Simulation summary

PBEsol+DMFT gives CoCu2 in P21/m (remark: not the ground state) a linear specific heat coefficient γ of 50.46 mJ/(mol K²).
PBEsol+DMFT gives MgRuCo2C in P4/mmm, tetragonal (-1.5% biaxial strain parallel to (001)) a linear specific heat coefficient γ of 22.150 mJ/(mol K²).
PBEsol+DMFT predicts that LiHfPd2 in Fm-3m has a linear specific heat coefficient γ of 6.212 mJ/(mol K²).
PBEsol+DMFT predicts that ScNi2Pt2Zn in Imm2 has a linear specific heat coefficient γ of 9.252 mJ/(mol K²).
PBEsol+DMFT predicts that PtNi2Co3 in P4/mmm has a linear specific heat coefficient γ of 154.14 mJ/(mol K²).
PBEsol+DMFT predicts that D019 Fe3Ga (-2% [0001] uniaxial strain) has a linear specific heat coefficient γ of 84.32 mJ/(mol K²).
PBEsol+DMFT predicts that Hf5Mn4Ru in P4/mmm, tetragonal has a linear specific heat coefficient γ of 76.90 mJ/(mol K²).
PBEsol+DMFT predicts that Nb2NiBi in P21/m, monoclinic has a linear specific heat coefficient γ of 10.100 mJ/(mol K²).
PBEsol+DMFT gives NiAs-type NbS (P = 2.5 GPa) a linear specific heat coefficient γ of 3.580 mJ/(mol K²).
PBEsol+DMFT gives Ti6PtGa in Pm-3 a linear specific heat coefficient γ of 31.712 mJ/(mol K²).
PBEsol+DMFT gives VWRh4 in P2/m, monoclinic a linear specific heat coefficient γ of 11.460 mJ/(mol K²).
PBEsol+DMFT gives Cu3Ni in Pm-3m a linear specific heat coefficient γ of 5.836 mJ/(mol K²).